rev-vdW-DF2 predicts that AuRh<sub>2</sub>Zr in P4/mmm, tetragonal (fixed ZrRh<sub>2</sub>Cu cell) (remark: without LO-TO splitting) has a top zone-centre optical mode of 238 cm^-1.